Calculated properties

compound & theory & unit cell volume (8 atoms) [Å³] \\
\hline
NaCl-type KBr & DFT (PBEsol) & 278.1 \\